NaAlSi<sub>2</sub>O<sub>6</sub> jadeite by r²SCAN -> energy separation between the two highest valence bands 0.00 eV
MgPb<sub>4</sub>SSe<sub>4</sub> [I4/m, no. 87] by HLE17 -> orientationally averaged effective hole mass (harmonic average) 0.307 m_e
RbLuO<sub>2</sub> [P6<sub>3</sub>/mmc, no. 194] by r²SCAN -> convex hull distance ΔE<sub>hull</sub> 0.0 meV/atom, cohesive energy (E<sub>coh</sub>) 5.64 eV per atom, crystallographic density D<sub>x</sub> 7.49 g/cm3 [experimental value: RbLuO2 (R-3m): density 7.6 g/cm³]
Ba<sub>2</sub>LaLuGa<sub>2</sub>O<sub>8</sub> [P2<sub>1</sub>, no. 4] by HSE -> computed minimum direct band gap 5.26 eV, computed E<sub>g</sub>^SOC 5.20 eV
Np2Rh2Sn [P4/mbm], +1% uniaxial strain along [001] by r²SCAN -> mean atomic volume 21.2 Å^3/atom
VCoPt [Cmcm, no. 63] by r²SCAN -> magnitude of the V spin magnetic moment with spin-orbit coupling 1.32 Bohr magnetons, magnitude of the Co spin magnetic moment with spin-orbit coupling 1.74 Bohr magnetons
SnTaS3Se [P3m1] by MS-PBEl -> mean density of states in a window of roughly ±0.2 eV centred on E<sub>F</sub> 0.343 states/eV per atom
Sc<sub>2</sub>Cr<sub>2</sub>CSi<sub>2</sub> [C2/m, no. 12], ε_[001] = +3%, uniaxial by SevenNet-l3i5 (machine-learned potential) (remark: doubtful: it relaxed to a cell whose proportions differ from the given one's by over 8%) -> total energy per atom referenced to zero strain 4.241 meV/atom, axial stress under uniaxial loading (tensile positive) 3.271 GPa